First-principles data

1. Ra2AlAmO5 (space group P21): r2SCAN avg. Bader vol. (Ra) 27.3 Å3, avg. Bader vol. (Al) 3.6 Å3, avg. Bader vol. (Am) 17.4 Å3, avg. Bader vol. (O) 16.1 Å3
2. Sr₄FeRh₂O₉ (space group P321, no. 150): r²SCAN+U avg. Bader vol. (Sr) 16.2 Å3, avg. Bader vol. (Fe) 9.1 Å3, avg. Bader vol. (Rh) 10.9 Å3, avg. Bader vol. (O) 13.2 Å3
3. Ti₂Pt₃Al (space group Cmmm, no. 65): r2SCAN avg. Bader vol. (Ti) 9.8 Å3, avg. Bader vol. (Pt) 21.9 Å3, avg. Bader vol. (Al) 5.5 Å3
4. Li4HP5O15 (space group P-1): r2SCAN avg. Bader vol. (Li) 3.2 Å3, avg. Bader vol. (H) 1.1 Å3, avg. Bader vol. (P) 2.8 Å3, avg. Bader vol. (O) 15.4 Å3
5. Ba2AuSi3 (space group Fmmm): r2SCAN avg. Bader vol. (Ba) 27.4 Å3, avg. Bader vol. (Au) 29.8 Å3, avg. Bader vol. (Si) 24.3 Å3
6. Sr₂Pt₂Ge (space group C2/c, no. 15): r2SCAN avg. Bader vol. (Sr) 18.9 Å3, avg. Bader vol. (Pt) 27.9 Å3, avg. Bader vol. (Ge) 23.4 Å3
7. PdAu₂Al₂ (space group Cmc2₁, no. 36): r2SCAN avg. Bader vol. (Pd) 19.6 Å3, avg. Bader vol. (Au) 23.3 Å3, avg. Bader vol. (Al) 7.0 Å3
8. RhIr₂Zn₅ (space group I4/mmm, no. 139): r2SCAN avg. Bader vol. (Rh) 16.4 Å3, avg. Bader vol. (Ir) 18.6 Å3, avg. Bader vol. (Zn) 10.8 Å3
9. ScVB₃ (space group Cmcm, no. 63): r2SCAN avg. Bader vol. (Sc) 8.7 Å3, avg. Bader vol. (V) 9.8 Å3, avg. Bader vol. (B) 9.8 Å3
10. Ba₂La₂Cu₂Fe₂O₁₁ (space group P4mm, no. 99): r²SCAN+U avg. Bader vol. (Ba) 21.8 Å3, avg. Bader vol. (La) 17.8 Å3, avg. Bader vol. (Cu) 9.2 Å3, avg. Bader vol. (Fe) 7.7 Å3, avg. Bader vol. (O) 11.9 Å3
11. TiTa₄Se₈ (space group P6₃/mmc, no. 194): r2SCAN avg. Bader vol. (Ti) 10.7 Å3, avg. Bader vol. (Ta) 14.5 Å3, avg. Bader vol. (Se) 25.4 Å3
12. MnIrO4 (space group I41md): r²SCAN+U avg. Bader vol. (Mn) 7.0 Å3, avg. Bader vol. (Ir) 11.6 Å3, avg. Bader vol. (O) 10.6 Å3
13. PbBeSiO₄ (space group Cm, no. 8): r2SCAN avg. Bader vol. (Pb) 22.3 Å3, avg. Bader vol. (Be) 1.3 Å3, avg. Bader vol. (Si) 2.8 Å3, avg. Bader vol. (O) 15.5 Å3
14. Co₇Ni (space group Fm-3m, no. 225): r2SCAN avg. Bader vol. (Co) 10.7 Å3, avg. Bader vol. (Ni) 11.0 Å3
15. Tl₄AcNp₃O₁₂ (space group C2/m, no. 12): r²SCAN+U avg. Bader vol. (Tl) 26.4 Å3, avg. Bader vol. (Ac) 20.6 Å3, avg. Bader vol. (Np) 14.4 Å3, avg. Bader vol. (O) 14.3 Å3
16. IrPt3Ge4 (space group Pm): r2SCAN avg. Bader vol. (Ir) 18.6 Å3, avg. Bader vol. (Pt) 19.0 Å3, avg. Bader vol. (Ge) 13.4 Å3